Crystal; Symmetry; Case; Method; Remark; Result
V2GaC; R-3m; -; HSE12s; -; "electronic DOS in a window of about ±0.2 eV centered on the Fermi energy 0.492 states/eV per atom; mean Fermi speed 3.959 10⁵ m/s"
NbMo2Se2Te4; P3m1, #156; (0001) in-plane biaxial strain of -3%; r2SCAN; -; electronic DOS in a window of about ±0.2 eV centered on the Fermi energy 0.511 states/eV per atom
LaPt4Pd; P-6m2; -; r2SCAN+SOC; -; electronic DOS in a window of about ±0.2 eV centered on the Fermi energy 0.682 states/eV per atom
ytterbium trialuminide; -; film, in (311) orientation,, approximately 8 Å thick, with Ga on the outermost Al sites; PBEsol; doubtful; electronic DOS in a window of about ±0.2 eV centered on the Fermi energy 0.808 states/eV per atom
La3AuGa2; P4/mmm, #123; (001) in-plane biaxial strain of -1.5%; r2SCAN; -; "electronic DOS in a window of about ±0.2 eV centered on the Fermi energy 0.800 states/eV per atom; strain-induced change in total energy 1.762 meV/atom; direction-averaged in-plane stress σ_ip (positive for tension) -0.805 GPa"
Au2AgZn; P4/mmm, #123; (1 1 0) face, thickness t = 4.2 Å; PBEsol; -; electronic DOS in a window of about ±0.2 eV centered on the Fermi energy 0.264 states/eV per atom
Hg2CuTi-type Mn2CoGe; -; under biaxial strain of -2.25% in the (001) plane, other dimensions fixed; r2SCAN-L; doubtful; "electronic DOS in a window of about ±0.2 eV centered on the Fermi energy 0.694 states/eV per atom; mean Fermi speed 1.502 10⁵ m/s; spin polarisation in the vicinity of the Fermi level 99.62 %; maximum atom-resolved spin moment 2.845 μB; strain-induced change in total energy 17.55 meV/atom; direction-averaged in-plane stress σ_ip (positive for tension) -8.964 GPa"
BaAu3Ga2; P6/mmm, #191; at the lattice parameters of BaPd3Ga2; LDA; -; electronic DOS in a window of about ±0.2 eV centered on the Fermi energy 0.464 states/eV per atom